Calculated properties

* Sr3AsClBr2 [P4/mmm]: revPBE0 theoretical lowest direct bandgap 3.093 eV
* PbS [P2_1/m]: WC theoretical lowest direct bandgap 0.463 eV [experiment: PbS (rocksalt, Fm-3m): smallest direct gap = 0.41 eV (300 K)]
* BaTiF6 [R-3m], uniaxial [11-20] strain of +1.2%: PBEsol+SOC theoretical lowest direct bandgap 4.680 eV
* ordered MgTe0.25Se0.75 [Pm-3m], biaxially strained by -1% in the (111) plane: GGA-PBEsol theoretical lowest direct bandgap 1.160 eV
* Cs2CaS2 [Ibam], on the lattice of Cs2CaSe2: HSE theoretical lowest direct bandgap 3.418 eV
* BaBi2Te4 [R-3m]: HSE12 theoretical lowest direct bandgap 1.163 eV
* ZnHgSSe [P3m1]: HSE theoretical lowest direct bandgap 1.297 eV
* Sr3Cd2P4 [C2/m], (010) surface, 4.3 Å film: r2SCAN+D3(BJ)-ATM theoretical lowest direct bandgap 0.627 eV
* Pb2ZrTiO6 [Pmm2]: PBE0 theoretical lowest direct bandgap 4.344 eV
* CoPTe [P2_13]: HSE theoretical lowest direct bandgap 1.389 eV, hole conductivity effective mass (directional harmonic mean) 0.265 m0
* TeI4 [I4_1/amd]: MVS theoretical lowest direct bandgap 2.418 eV
* Ba2PdO4 [Cmmm]: HSE theoretical lowest direct bandgap 1.914 eV
* Sr3Ti2SnO9 [P-3m1], -3.6% uniaxial strain along [11-20]: GW (G0W0 from r2SCAN) theoretical lowest direct bandgap 4.566 eV
* FrInSe2 [R-3m]: MS0 theoretical lowest direct bandgap 1.444 eV
* Zn2HfO4 [Imma]: r²SCAN theoretical lowest direct bandgap 3.160 eV
* vacancy-ordered double perovskite Cs2HfBr6 [Fm-3m]: evGW0@r2SCAN theoretical lowest direct bandgap 6.118 eV
* TiSTe [I2_12_12_1]: r2SCANh theoretical lowest direct bandgap 1.496 eV
* C28H20N2O2S2 [P2_1/c], P = 1.5 GPa: HSE06+D3(BJ) theoretical lowest direct bandgap 1.895 eV
* GeTe2 [P3_121]: B1WC theoretical lowest direct bandgap 0.999 eV
* In2GaAlO6 [P-6m2], biaxially strained by +2.4% in the (0001) plane: HSE theoretical lowest direct bandgap 3.653 eV
* C3H9IPb [P21/m]: HSE06+D3(BJ) theoretical lowest direct bandgap 3.977 eV
* MgGe2O5 [Cmcm]: HSE theoretical lowest direct bandgap 4.497 eV
* Ga2SSe2 [Imm2], biaxially strained by +1% in the (001) plane: r²SCAN theoretical lowest direct bandgap 1.829 eV
* Sc2PbTiO6 [R3], biaxially strained by +1.2% in the (0001) plane: r2SCAN+rVV10 theoretical lowest direct bandgap 2.959 eV